Computed values

B2 RuTi (space group #221), (110) biaxial strain, ε∥ = +3%, ε⊥ = 0; DFT-PBEsol; ρ(300 K): 6.5 μΩ·cm
NaTl-type ZnLi (space group #227), sheared by +3.6% between the [001] and [110] axes; DFT-PBEsol; ρ(300 K): 7.5 μΩ·cm
tetragonal MoWGe2Si2 (space group #123); DFT-PBEsol; ρ(300 K): 17.5 μΩ·cm
tetragonal NiYBC (space group #129); DFT-PBEsol; ρ(300 K): 15.8 μΩ·cm
Cu (space group Fm-3m), +1% uniaxial strain along [111]; DFT-PBEsol; ρ(300 K): 1.7 μΩ·cm; vs expt.: unstrained Cu (fcc, Fm-3m): resistivity 1.72 μΩ cm (293 K)
hexagonal W2TaCN2 (space group #187); DFT-PBEsol; ρ(300 K): 15.3 μΩ·cm
trigonal MoWCSi (space group #156); DFT-PBEsol; ρ(300 K): 20.3 μΩ·cm
Zr2CP (space group P-3m1); DFT-PBEsol; ρ(300 K): 87.1 μΩ·cm
tetragonal ditantalum silicide (Ta2Si) (space group #140); DFT-PBEsol; ρ(300 K): 37.0 μΩ·cm; vs expt.: resistivity 124 μΩ cm (C16)
tetragonal iridium(IV) oxide (IrO2) (space group #136), under an applied pressure of 1.5 GPa; DFT-PBEsol; ρ(300 K): 7.8 μΩ·cm; vs expt.: IrO2 (P42/mnm) at ambient pressure: resistivity 50 μΩ cm (300 K)
AlB2-type NbB2 (space group P6/mmm), -2% uniaxial strain along [11-20]; DFT-PBEsol; ρ(300 K): 8.2 μΩ·cm; vs expt.: unstrained NbB2 (P6/mmm): resistivity 32 μΩ cm (300 K)
cubic Laves phase Rh2Ca; DFT-PBEsol; ρ(300 K): 79.2 μΩ·cm
platinum (Pt), uniaxial [110] strain of -2.4%; DFT-PBEsol; ρ(300 K): 7.9 μΩ·cm; vs expt.: unstrained Pt (Fm-3m): resistivity 10 μΩ cm (bulk)
AlB2-type TaB2 (space group P6/mmm), -3% biaxial strain in the (11-20) plane, other dimensions held; DFT-PBEsol; ρ(300 K): 6.8 μΩ·cm; vs expt.: unstrained TaB2 (P6/mmm): resistivity 32.5 μΩ cm (300 K)
fcc Ca (space group Fm-3m), +2% biaxial strain in the (111) plane; DFT-PBEsol; ρ(300 K): 8.7 μΩ·cm; vs expt.: unstrained Ca (Fm-3m): resistivity 3.6 μΩ cm (298 K, conductivity)
tetragonal osmium(IV) oxide (OsO2) (space group #136); DFT-PBEsol; ρ(300 K): 30.3 μΩ·cm; vs expt.: resistivity 60 μΩ cm (single crystal, 300 K, approximate)